* tetragonal GaRuSbO$_6$ in P4$_2$nm, at 300 K: DFT-r2SCAN lattice heat conductivity 29 W/m·K, phonon thermal conductivity of the isotopically pure crystal 30 W/m·K, lattice contribution to the thermal conductivity with 100 nm grains 15 W/m·K, phonon thermal diffusivity 10 mm²/s, constant-volume heat capacity 2.78 MJ/(m³ K), heat-capacity-weighted anharmonic phonon linewidth as a percentage of frequency 0.80
* trigonal silver mercury aluminum fluoride (AgHgAlF$_6$) in P-31c: r²SCAN shifted to the HSE06 gap refractive index for 589 nm light polarised normal to the c axis 1.61, refractive index along the c axis at 589 nm 1.56
* triclinic copper manganese chromium oxide (CuMn$_2$CrO$_6$) in P1: r²SCAN+U incompressibility 193 GPa
* trigonal zinc pertechnetate in P-3m1: r²SCAN+rVV10 electron effective mass 4.70 mₑ
* tetragonal potassium monouranate in I4/mmm, substitutional Cl on the O site, site 4e at 0 0 0.15: r²SCAN with HSE06 band edges (remark: further charges may be stable) no-phonon line energy for hole trapping by the defect in charge state 0 2.40 eV, relaxation energy E$_{rel}$ (hole capture, initial charge 0) 0.84 eV, mean phonon energy ħω for hole capture at q = 0 84 meV, S (Huang–Rhys, lower bound) for h⁺ capture at q = 0 10.0, ΔE$_b$ (classical, nonradiative hole capture, q = 0) 0.71 eV, luminescence band maximum for radiative capture of a hole by the defect with charge 0 1.55 eV
* tetragonal intermetallic V$_3$Mo$_5$ in P4/mmm, at 8 GPa: DFT-r2SCAN lowest ω$_{opt}$(Γ) (< 0 if imaginary) 71.17 cm^-1
* C49 hafnium disilicide in Cmcm, compare: mixture: PBEsol against the same mixture relaxed again PBEsol energy relative to the mixture of competing phases -63 meV atom⁻¹
* orthorhombic barium strontium mercury arsenide (BaSrHgAs$_2$) in Cmc2$_1$, on the lattice of BaSrHgP2: DFT-HSE06 calculated E$_g$^dir 0.788 eV